Calculated properties

With SCAN, we obtain for SrZrO<sub>3</sub> (SZO) in R3c (remark: doubtful: it includes the strain energy of another functional's geometry) an E<sub>f</sub> of -3.68 eV atom⁻¹. In the lab, SrZrO3 (Pnma) shows a formation enthalpy of -422.6 kcal/mol (298 K).
Calculations on MgGeP2 in I-42d with DFT-r2SCAN yield an E<sub>f</sub> of -0.40 eV atom⁻¹.
Calculations on CdSiBr<sub>6</sub> in R-3 with DFT (LDA) (remark: doubtful: it includes the strain energy of another functional's geometry) yield an E<sub>f</sub> of -0.92 eV atom⁻¹.
With MACE-MPA-0 (machine-learned potential), we obtain for ordered K<sub>0.4</sub>Li<sub>0.6</sub>I in C2/m an E<sub>f</sub> of -1.44 eV atom⁻¹.
Calculations on Sc<sub>5</sub>CN<sub>4</sub> in I4/m with DFT-r2SCAN yield an E<sub>f</sub> of -1.76 eV atom⁻¹.
Calculations on Rh<sub>2</sub>IrIn<sub>3</sub> in Cmmm with DFT-r2SCAN yield an E<sub>f</sub> of -0.39 eV atom⁻¹.
With B3LYP, we obtain for Ti<sub>2</sub>GeO<sub>6</sub> in P-31m an E<sub>f</sub> of -2.63 eV atom⁻¹.
Calculations on a randomly mixed alloy of Ge<sub>x</sub>Pb<sub>1−x</sub>Se (x = 0.625) in Pnma with r²SCAN+rVV10 yield an E<sub>f</sub> of -0.36 eV atom⁻¹.
With DFT-r2SCAN, we obtain for a random alloy of Hf3.75Y1.25Ge4 in Pnma (remark: The cell didn't keep the structure that is given, since it was strained by 7%, so its values are those of a distorted form) an E<sub>f</sub> of -0.77 eV atom⁻¹.
With r²SCAN+rVV10, we obtain for ZnIn<sub>5</sub>S<sub>8</sub> in F-43m an E<sub>f</sub> of -0.75 eV atom⁻¹.
Calculations on DyRu4B4 in I4_1/acd, tetragonal with DFT-r2SCAN yield an E<sub>f</sub> of -0.54 eV atom⁻¹.
With OFR2, we obtain for Lu<sub>2</sub>SnO in P4/nmm (remark: doubtful: it includes the strain energy of another functional's geometry) an E<sub>f</sub> of -1.91 eV atom⁻¹.